First-principles data

At the r2SCAN+D4 level, BaZnSi (space group P63/mmc) shows a unit cell volume (Z = 2) of 159.7 Å³ and a volume per atom of 26.61 Å³.